Simulation summary

zinc-blende ZnS in F-43m, at 5 GPa
functional: PBEsol
remark: doubtful
α_V/3 (300 K): 3.711 ×10⁻⁶ K⁻¹
experiment: ZnS (zinc blende, F-43m) at ambient pressure: linear thermal expansion coefficient = 6.6 10⁻⁶/K (298 K)

zinc-blende cadmium(II) sulfide, at 2 GPa
functional: PBE
remark: doubtful
α_V/3 (300 K): 3.051 ×10⁻⁶ K⁻¹
experiment: CdS (wurtzite, P63mc) at ambient pressure: linear thermal expansion coefficient = 4 10⁻⁶/K

dipotassium peroxide in P63/mmc
functional: PBEsol
remark: doubtful
α_V/3 (300 K): 31.04 ×10⁻⁶ K⁻¹

Al2GaN3 in I4/mmm
functional: PBEsol
remark: doubtful
α_V/3 (300 K): 8.158 ×10⁻⁶ K⁻¹
linear thermal expansion coefficient perpendicular to the c axis at 300 K: 7.982 ×10⁻⁶ K⁻¹
Grüneisen coefficient at a temperature of 300 K: 1.848

cadmium carbodiimide in R-3m
functional: PBEsol
remark: doubtful
α_V/3 (300 K): 10.30 ×10⁻⁶ K⁻¹
c-axis coefficient of thermal expansion (CTE) at 300 K: 4.894 ×10⁻⁶ K⁻¹
Grüneisen coefficient at a temperature of 300 K: 1.258

beta-lanthanum metal
functional: PBEsol
remark: doubtful
α_V/3 (300 K): 1.457 ×10⁻⁶ K⁻¹
Grüneisen coefficient at a temperature of 300 K: 0.091
experiment: La (P63/mmc): Grüneisen parameter = 1 (approximate); La (α, hexagonal, P63/mmc): linear thermal expansion coefficient = 5 10⁻⁶/K

SrGe2 in P-3m1
functional: PBEsol
remark: doubtful: differences from other cells or methods may come from unequal k-meshes, smearings or other settings
α_V/3 (300 K): 14.29 ×10⁻⁶ K⁻¹
linear thermal expansion coefficient perpendicular to the c axis at 300 K: 11.22 ×10⁻⁶ K⁻¹
c-axis coefficient of thermal expansion (CTE) at 300 K: 20.44 ×10⁻⁶ K⁻¹
Grüneisen coefficient at a temperature of 300 K: 1.330

zinc-blende mercuric sulfide
functional: PBEsol
remark: doubtful
α_V/3 (300 K): 2.466 ×10⁻⁶ K⁻¹
experiment: linear thermal expansion coefficient = 7.7 10⁻⁶/K (zincblende, 300 K)

cubic zinc telluride, at 1.5 GPa
functional: PBEsol
remark: doubtful
α_V/3 (300 K): 6.468 ×10⁻⁶ K⁻¹
Grüneisen coefficient at a temperature of 300 K: 0.761
experiment: ZnTe (F-43m) at ambient pressure: linear thermal expansion coefficient = 8.3 10⁻⁶/K; ZnTe (zincblende, F-43m) at ambient pressure: Grüneisen parameter = 0.07 (low-temperature limit, from thermal expansion)

B1 rubidium bromide, at 3 GPa
functional: PBE
remark: doubtful
α_V/3 (300 K): 18.70 ×10⁻⁶ K⁻¹
Grüneisen coefficient at a temperature of 300 K: 1.282
experiment: RbBr (NaCl type, Fm-3m) at ambient pressure: linear thermal expansion coefficient = 38 10⁻⁶/K; RbBr (rock salt, Fm-3m) at ambient pressure: Grüneisen parameter = 1.537 (single crystal, 295 K)

bcc elemental rubidium, at 6 GPa
functional: LDA
remark: doubtful
α_V/3 (300 K): 2.359 ×10⁻⁶ K⁻¹
Grüneisen coefficient at a temperature of 300 K: 0.140
experiment: Rb (Im-3m) at ambient pressure: linear thermal expansion coefficient = 88.1 10⁻⁶/K (298 K), Grüneisen parameter = 1.48 (298 K, from expansion, compressibility and heat capacity)

tetragonal PdO in P42/mmc, at 5 GPa
functional: PBEsol
remark: doubtful
α_V/3 (300 K): 4.458 ×10⁻⁶ K⁻¹
linear thermal expansion coefficient perpendicular to the c axis at 300 K: 3.902 ×10⁻⁶ K⁻¹
c-axis coefficient of thermal expansion (CTE) at 300 K: 5.570 ×10⁻⁶ K⁻¹
experiment: PdO (tetragonal, P42/mmc) at ambient pressure: linear thermal expansion coefficient = 7.7 10⁻⁶/K (along c, 293 to 1023 K), linear thermal expansion coefficient = 6.7 10⁻⁶/K (along a, 293 to 1023 K)